Simulation summary

In2WO4 [P-3m1] | r2SCAN+U shifted to the HSE06 gap | E_onset (direct absorption, α = 1/μm) 3.24 eV | calculated absorption edge offset above Eg 0.50 eV | E_onset (direct absorption, α = 10/μm) 3.26 eV | α at 589 nm (direct transitions only) 0.00 per μm | η_max of an ideal 0.5 μm thick solar cell (direct transitions only) 2.1 %
C16H12ClNOS [No. 2] | r2SCAN+rVV10 shifted to the HSE06 gap | E_onset (direct absorption, α = 1/μm) 3.89 eV | calculated absorption edge offset above Eg 0.09 eV | E_onset (direct absorption, α = 10/μm) 4.15 eV | α at 589 nm (direct transitions only) 0.00 per μm | η_max of an ideal 0.5 μm thick solar cell (direct transitions only) 0.1 %
C15H21N2P [No. 2] | r2SCAN+rVV10 shifted to the HSE06 gap | E_onset (direct absorption, α = 1/μm) 4.38 eV | calculated absorption edge offset above Eg 0.02 eV | E_onset (direct absorption, α = 10/μm) 4.46 eV | α at 589 nm (direct transitions only) 0.00 per μm | η_max of an ideal 0.5 μm thick solar cell (direct transitions only) 0.0 %
CaAgF4 [I4/mcm] | r2SCAN shifted to the HSE06 gap | E_onset (direct absorption, α = 1/μm) 3.22 eV | calculated absorption edge offset above Eg 0.02 eV | E_onset (direct absorption, α = 10/μm) 3.22 eV | α at 589 nm (direct transitions only) 0.00 per μm | η_max of an ideal 0.5 μm thick solar cell (direct transitions only) 1.0 %
Ca2(OH)2IBr [No. 8] | r2SCAN shifted to the HSE06 gap | E_onset (direct absorption, α = 1/μm) 5.21 eV | calculated absorption edge offset above Eg 0.33 eV | E_onset (direct absorption, α = 10/μm) 6.10 eV | α at 589 nm (direct transitions only) 0.00 per μm | η_max of an ideal 0.5 μm thick solar cell (direct transitions only) 0.0 %
Ca5ZnO6 [No. 12] | r2SCAN shifted to the HSE06 gap | E_onset (direct absorption, α = 1/μm) 5.16 eV | calculated absorption edge offset above Eg 0.01 eV | E_onset (direct absorption, α = 10/μm) 5.83 eV | α at 589 nm (direct transitions only) 0.00 per μm | η_max of an ideal 0.5 μm thick solar cell (direct transitions only) 0.0 %
KVOF3 [No. 62] | r2SCAN+U shifted to the HSE06 gap | E_onset (direct absorption, α = 1/μm) 4.37 eV | calculated absorption edge offset above Eg 0.00 eV | E_onset (direct absorption, α = 10/μm) 6.88 eV | α at 589 nm (direct transitions only) 0.00 per μm | η_max of an ideal 0.5 μm thick solar cell (direct transitions only) 0.0 %
LiMoO2(AsO4) [No. 33] | r2SCAN shifted to the HSE06 gap | E_onset (direct absorption, α = 1/μm) 4.29 eV | calculated absorption edge offset above Eg 0.19 eV | E_onset (direct absorption, α = 10/μm) 4.75 eV | α at 589 nm (direct transitions only) 0.00 per μm | η_max of an ideal 0.5 μm thick solar cell (direct transitions only) 0.0 %
KAgMgS2 [No. 13] | r2SCAN+rVV10 shifted to the HSE06 gap | E_onset (direct absorption, α = 1/μm) 3.44 eV | calculated absorption edge offset above Eg 0.26 eV | E_onset (direct absorption, α = 10/μm) 4.13 eV | α at 589 nm (direct transitions only) 0.00 per μm | η_max of an ideal 0.5 μm thick solar cell (direct transitions only) 1.5 %
Ba2SiS8O28 [No. 14] | r2SCAN shifted to the HSE06 gap | E_onset (direct absorption, α = 1/μm) 8.27 eV | calculated absorption edge offset above Eg 1.14 eV | E_onset (direct absorption, α = 10/μm) 8.85 eV | α at 589 nm (direct transitions only) 0.00 per μm | η_max of an ideal 0.5 μm thick solar cell (direct transitions only) 0.0 %
PbGeF6 [No. 148] | r2SCAN shifted to the HSE06 gap | E_onset (direct absorption, α = 1/μm) 6.95 eV | calculated absorption edge offset above Eg 0.11 eV | E_onset (direct absorption, α = 10/μm) 7.21 eV | α at 589 nm (direct transitions only) 0.00 per μm | η_max of an ideal 0.5 μm thick solar cell (direct transitions only) 0.0 %
C8H8Cl4N4Pt [No. 64] | r2SCAN+rVV10 shifted to the HSE06 gap | E_onset (direct absorption, α = 1/μm) 3.68 eV | calculated absorption edge offset above Eg 0.19 eV | E_onset (direct absorption, α = 10/μm) 4.22 eV | α at 589 nm (direct transitions only) 0.00 per μm | η_max of an ideal 0.5 μm thick solar cell (direct transitions only) 0.9 %